| crystal | space group | method | magnetic-ion contribution to the states at the poorer edge of the DMFT gap (0 if there is no gap or a wide band sets it) [%] | electronic heat capacity coefficient by DMFT [mJ/(mol K²)] | experimental value |
|---|---|---|---|---|---|
| CaCu5-type LaNi5 | P6/mmm | PBEsol+DMFT at 600 K with a fixed double counting | 0.00 | 39.0 | Sommerfeld coefficient = 34.02 mJ/(mol K²) |